Calculated properties

CuIrAsO6 in P-31c, no. 163 was studied in r²SCAN, where its computed whole band gap of the insulating spin equals 3.11 eV.